- Sc3MgCo8 in R3m: PBEsol, harmonic upper bound over lower bound of the lowest phononic bandgap from DFT-PBEsol (taken as 1 without a gap) 1, E_ZPE from PBEsol phonons 37.4 meV/atom, vibrational entropy at 298 K (PBEsol) 336 J/(mol K)
- Sc2Mo4Ni3C3 in C2/c: r2SCAN energy above the hull (EAH) 70 meV/atom, cohesive energy (E_coh) 5.88 eV/atom, total DOS at the Fermi energy 0.68 per eV per atom, bare Sommerfeld coefficient 19.2 mJ/(mol K²), volumetric mass density 7.35 g/cc